Calculated properties

Sn3Te2Br2 (space group R-3m) by r2SCAN+rVV10 => density ρ 5.60 g/cm^3, formation energy with respect to competing phases 41 meV/atom, cohesive energy (E_coh) 3.10 eV/atom
SnNb2S4 (space group R-3m) by r2SCAN => density ρ 4.96 g/cm^3, formation energy with respect to competing phases 44 meV/atom, cohesive energy (E_coh) 5.07 eV/atom, N(EF) 0.56 per eV per atom
Ba4GeTe2 (space group Cmcm) by r2SCAN => density ρ 4.57 g/cm^3, formation energy with respect to competing phases 100 meV/atom, cohesive energy (E_coh) 3.75 eV/atom
LiCu3O2 (space group Ibam) by r2SCAN => density ρ 5.81 g/cm^3, cohesive energy (E_coh) 4.06 eV/atom
Co5Se4I2 (space group P-4m2) by r2SCAN+rVV10 => density ρ 5.39 g/cm^3, formation energy with respect to competing phases 26 meV/atom, cohesive energy (E_coh) 3.77 eV/atom
SrYSi4 (space group I-4m2) by r2SCAN => density ρ 3.80 g/cm^3, formation energy with respect to competing phases 47 meV/atom, cohesive energy (E_coh) 4.58 eV/atom, N(EF) 0.32 per eV per atom
KHg2TiF6 (space group P-1) by r2SCAN+U => density ρ 5.11 g/cm^3, formation energy with respect to competing phases 30 meV/atom
CuNiO(SO4) (space group C2/c) by r2SCAN+U => density ρ 4.47 g/cm^3
Tl4CaO3 (space group R3m) by r2SCAN+rVV10 => density ρ 9.28 g/cm^3, formation energy with respect to competing phases 13 meV/atom, cohesive energy (E_coh) 3.85 eV/atom
Mg3Hg2In (space group Pmma) by r2SCAN => density ρ 7.68 g/cm^3, formation energy with respect to competing phases 7 meV/atom, cohesive energy (E_coh) 1.60 eV/atom, N(EF) 0.29 per eV per atom
scheelite-type strontium tungstate by PBEsol => density ρ 6.407 g/cm^3, avg. NN distance rNN 1.925 Å, cell parameter a 5.418 Å, cell parameter along the c axis 11.85 Å, average nearest-neighbor distance at the 8-coordinate Sr site 2.577 Å; vs measured: density 6.35 g/cm³ (scheelite, calculated from X-ray cell), a = 5.417, c = 11.951 Å (scheelite)
Li8Se3S (space group Pm-3m) by PBEsol => density ρ 2.658 g/cm^3, avg. NN distance rNN 2.513 Å, cell parameter a 5.875 Å, mean bond length at the S site for 8-fold coordination 2.498 Å, mean bond length at the Se site for 8-fold coordination 2.560 Å
In2ZrBr6 (space group Fm-3m) by r2SCAN+rVV10 => density ρ 4.69 g/cm^3, formation energy with respect to competing phases 20 meV/atom, cohesive energy (E_coh) 3.46 eV/atom
K2NaCrF6 (space group Fm-3m) by PBE => density ρ 2.99 g/cm^3, formation energy with respect to competing phases -26 meV/atom, cohesive energy (E_coh) 4.23 eV/atom
Li2ZnSi (space group P63/mmc) by r2SCAN => density ρ 2.85 g/cm^3, formation energy with respect to competing phases -60 meV/atom, cohesive energy (E_coh) 2.64 eV/atom, N(EF) 0.09 per eV per atom
MgReB (space group Fddd) by r2SCAN => density ρ 9.02 g/cm^3, formation energy with respect to competing phases 287 meV/atom, cohesive energy (E_coh) 5.10 eV/atom, N(EF) 0.53 per eV per atom
YBr3(ClO2)2 (space group P2/c) by r2SCAN+rVV10 => density ρ 3.71 g/cm^3, cohesive energy (E_coh) 3.10 eV/atom
AgGaGeSe4 (space group I-4) by r2SCAN+rVV10 => density ρ 5.41 g/cm^3, cohesive energy (E_coh) 3.45 eV/atom; vs measured: AgGaGeSe4 (tetragonal, I-42d): density 5.389 g/cm³ (calculated from X-ray cell)
L10 MnIr (space group P4/mmm) by r2SCAN => density ρ 15.14 g/cm^3, formation energy with respect to competing phases -132 meV/atom, cohesive energy (E_coh) 5.65 eV/atom, N(EF) 0.47 per eV per atom
CoOsAl2 (space group P4/mmm) by PBEsol => density ρ 10.04 g/cm^3, avg. NN distance rNN 2.535 Å, mean bond length at the Os site for 8-fold coordination 2.535 Å, mean bond length at the Co site for 8-fold coordination 2.535 Å
CsCoFeF7 (space group P4/n) by r2SCAN+rVV10 => density ρ 4.23 g/cm^3, formation energy with respect to competing phases 8 meV/atom, cohesive energy (E_coh) 4.28 eV/atom
NbPt2 (space group I4/mmm) by r2SCAN => density ρ 16.47 g/cm^3, formation energy with respect to competing phases 24 meV/atom, cohesive energy (E_coh) 6.68 eV/atom, N(EF) 0.45 per eV per atom
YSbF8 (space group P2/m) by PBE => density ρ 2.65 g/cm^3, formation energy with respect to competing phases 10 meV/atom, cohesive energy (E_coh) 4.57 eV/atom
ZnMn4Fe2O7 (space group C2/m) by r2SCAN+U => density ρ 5.70 g/cm^3, formation energy with respect to competing phases 35 meV/atom